{"compound": "Pa₃AcRb₄O₁₂", "space_group": "Im-3m", "method": "DFT (r2SCAN)", "cell volume [Å³]": 712.4, "number of atoms in the cell": 40}